First-principles data

At the HSE06 level, NbMo2O6 in P42nm shows a calculated Eg^dir of 1.25 eV.

At the r²SCAN+U level, Cr3B7O13I boracite shows a calculated Eg^dir of 2.12 eV and a calculated Eg^SOC of 2.05 eV.